When Heusler Co2FeGe (space group Fm-3m) is calculated with DFT (r2SCAN), the cell volume is 185.7 Å³ and the number of atoms in the cell is 16. We ran r²SCAN+rVV10 on Rb3LaCe2Se6 (space group #12) and found that its unit-cell volume (24 atoms) is 796.1 Å³. We ran r²SCAN+rVV10 on Tl2Ag2TeS (space group Pm) and found that its volume of the conventional unit cell is 153.5 Å³ and its number of formula units Z is 1. We ran DFT-PBE on ordered In0.75Ga0.25P (space group #215) and found that its conventional cell volume (8 atoms) is 199.6 Å³ and its volume per atom is 24.95 Å³. When La6Te4SO (space group C2/m) is calculated with r²SCAN+D4, the cell volume V (Z = 2) is 700.0 Å³. When Y2HfC3 (space group #139) is calculated with rMS-RPBEl, the volume of the conventional unit cell (12 atoms) is 180.2 Å³. We ran DFT-PBEsol on Hf3BPb (space group #221) and found that its cell volume V (5 atoms) is 95.26 Å³. When TiPd3Si8 (space group #221) is calculated with hybrid DFT (HSE06), the unit cell volume is 196.0 Å³ and the number of formula units Z is 1.